Ge8Se7S (P-1) by r2SCAN → high-frequency dielectric constant 12.39
Sr4Sb6O19 (I23) by HSE06 → high-frequency dielectric constant 3.29, refraction index 1.81, optical anisotropy Δn 0.000, R (below Eg) 0.084, electronic part of the polarisability (αel) 42.7 Å³ per formula unit